CaCu$_{2}$Se$_{2}$ [P$\bar{3}$m1]; DFT (PBEsol); lowest ω$_{opt}$(Γ) (< 0 if imaginary): 50.59 1/cm
Sc2Ru3Co [R-3m]; r2SCAN meta-GGA; lowest ω$_{opt}$(Γ) (< 0 if imaginary): 114.3 1/cm
Heusler Co$_{2}$MnGa [Fm$\bar{3}$m], uniaxial strain ∥ [110]: +0.8%; r2SCAN meta-GGA; lowest ω$_{opt}$(Γ) (< 0 if imaginary): 223.0 1/cm
CaZrSn$_{2}$O$_{7}$ [C2]; MACE-MPA-0 (machine-learned potential); lowest ω$_{opt}$(Γ) (< 0 if imaginary): 59.87 1/cm
Ga$_{2}$NP [Pmn2$_{1}$]; r2SCAN meta-GGA; lowest ω$_{opt}$(Γ) (< 0 if imaginary): 77.73 1/cm
BaLaNO [R3m]; HSE06 hybrid DFT; lowest ω$_{opt}$(Γ) (< 0 if imaginary): 57.31 1/cm
LuSbI$_{6}$ [C2], +2% (001) biaxial strain; rVV10; lowest ω$_{opt}$(Γ) (< 0 if imaginary): 31.87 1/cm
NaZnAsO$_{4}$ [I$\bar{4}$]; r2SCAN meta-GGA; lowest ω$_{opt}$(Γ) (< 0 if imaginary): 111.8 1/cm; direction-averaged optical dielectric constant: 2.750; static refractive index n(0) averaged over directions: 1.658; Δn (n$_{e}$ − n$_{o}$): 0.018